Compound & Space group & Case & Functional & Result \\
\hline
cubic ordered In$_{0.875}$Al$_{0.125}$P & F$\bar{4}$3m, No. 216 & hole transport & r²SCAN + SOC & thermoelectric power (TEP) at 600 K with doping of 1e+18 per cubic centimetre 643 μV K⁻¹; thermoelectric power (TEP) at 600 K with doping of 1e+19 per cubic centimetre 446 μV K⁻¹; thermoelectric power (TEP) at 600 K with doping of 1e+20 per cubic centimetre 254 μV K⁻¹; thermoelectric power (TEP) at 600 K with doping of 1e+21 per cubic centimetre 93 μV K⁻¹ \\
Cs3BaPb2Po(CO3)2F3 & P3m1 & - & HSE06 with spin-orbit coupling & HSE06 spin-splitting energy ΔE at the CBM 1363 meV; E$_{g}$ (HSE06+SOC) 0.20 eV; VBM spin splitting (HSE06) 817 meV; offset of the smallest direct gap above the band gap from the HSE06 hybrid functional with spin-orbit interaction 0.00 eV; valley splitting at the valence band maximum (HSE06) 817 meV \\
tetragonal TlPrMo$_{2}$O$_{8}$ & P4/nnc, No. 126 & - & r²SCAN & K$_{0}$ 51 GPa \\
trigonal Ni$_{2}$AuSe$_{3}$ & P$\bar{3}$m1, No. 164 & - & r²SCAN & EFG V$_{zz}$ (Se) 11.6 ×10²¹ V/m²; electric field gradient asymmetry η at the selenium nucleus 0.75 \\